Simulation summary

ZnBeSe2 [Pmn21], (100) surface; r²SCAN; valence band maximum below the vacuum level 6.01 eV
SrAg2SiS4(100) [I222]; r2SCAN+rVV10; valence band maximum below the vacuum level 5.26 eV